Computed values

- Na2CuSbS4 (space group Amm2), +3% biaxial strain in the (001) plane: DFT-r2SCAN longest distance from Cu to its first shell of neighbours 2.454 Å, strain normal to the (001) plane -4.591 %